{"formula": "3R-WS2", "xc": "r2SCAN", "high-frequency dielectric constant ε_∞": 10.71, "lab value": "electronic permittivity 6.8 (3R, along c, from reflectance at 0.83 um, at liquid-nitrogen temperature)"}
{"formula": "CuAu-ordered CuInTe2", "xc": "r2SCAN", "ρ_calc [g/cc]": 5.93, "E_hull (compound itself excluded from the hull) [meV/atom]": -40, "cohesive energy per atom [eV/atom]": 3.07, "lab value": "CuInTe2 (I-42d): cohesive energy 2.78 eV per atom (mass spectrometry); CuInTe2 (chalcopyrite, I-42d): density 6.02 g/cm³"}
{"formula": "Li2PtAl", "sg": "F-43m", "xc": "PBEsol", "electron-phonon resistivity at 300 K [micro-ohm cm]": 7.1}
{"formula": "Tl4(HAsO4)2·H2O", "sg": "C2", "xc": "HSE06", "calculated smallest direct band-gap energy E_g,dir [eV]": 3.91, "calculated band gap including spin-orbit coupling [eV]": 3.71}